Calculated properties

r2SCAN+U run on Al2 Li3 Ni1 O6 [P-1, #2] finished: magnetic moment = 0.00 μB per atom
r2SCAN meta-GGA run on C2 Mn2 Y1 [Fddd, #70] finished: magnetic moment = 0.00 μB per atom
r2SCAN+U run on Ba3 Fe2 O9 W1 [P63mc, #186] finished: magnetic moment = 0.00 μB per atom
r2SCAN meta-GGA run on Mg2 Sc2 Zn1 [I4/mmm, #139] finished: magnetic moment = 0.00 μB per atom
r2SCAN meta-GGA run on B4 Os1 Re1 [Pmma, #51] finished: magnetic moment = 0.00 μB per atom
GGA-PBEsol run on MnFeAl4 [P4/mmm], (101) surface, 5.6 Å film (remark: doubtful) finished: magnetic moment = 0.22 μB per atom
r2SCAN+rVV10 run on F8 K6 Mn1 O4 Ti1 Zr1 [C2/m, #12] finished: magnetic moment = 0.00 μB per atom
r2SCAN meta-GGA run on Eu1 Ni5 P3 [Cmcm, #63] finished: magnetic moment = 0.00 μB per atom
r2SCAN meta-GGA run on Co2 Mg4 Pd5 Sb4 [P-42m, #111] finished: magnetic moment = 0.00 μB per atom
r2SCAN+rVV10 run on O13 Se5 Y2 [P-1, #2] finished: magnetic moment = 0.00 μB per atom
r2SCAN+U run on O7 V2 Y2 [P-1, #2] finished: magnetic moment = 0.18 μB per atom
HSEsol run on Br1 Sb2 Te1 [R-3m, #166] finished: magnetic moment = 0.00 μB per atom
r2SCAN+U run on LaCu3Ga4O12 [Im-3] finished: magnetic moment = 0.00 μB per atom
r2SCAN+rVV10 run on antimony selenide (Sb2Se3) [C2/m, #12] finished: magnetic moment = 0.00 μB per atom
r2SCAN+U+rVV10 run on Bi1 Cl8 Mn2 Rb1 [P-1, #2] finished: magnetic moment = 0.00 μB per atom
r2SCAN meta-GGA run on Ca1 La5 Mg4 [P4/mmm, #123] finished: magnetic moment = 0.00 μB per atom
optB86b-vdW run on Fe4C2AsSe [P-6m2] finished: magnetic moment = 0.50 μB per atom
r2SCAN meta-GGA run on Sc2Fe3Sn [P63/mmc] finished: magnetic moment = 0.00 μB per atom
r2SCAN+U run on Mo1 O6 Zr2 [P-1, #2] finished: magnetic moment = 0.22 μB per atom
r2SCAN+U run on La2 Ni1 O6 Ru1 [P21/c, #14] finished: magnetic moment = 0.00 μB per atom
r2SCAN+U run on Cu3Cr(PO4)4 [Pm] finished: magnetic moment = 0.12 μB per atom
r2SCAN meta-GGA run on Cr1 Fe3 Sc2 [P63/mmc, #194] finished: magnetic moment = 0.47 μB per atom
r2SCAN meta-GGA run on O8 Ti1 V4 [C2/m, #12], on the lattice of Al4TiO8 finished: magnetic moment = 0.62 μB per atom
DFT-LDA run on Co1 Ni4 Sc1 [F-43m, #216] finished: magnetic moment = 0.47 μB per atom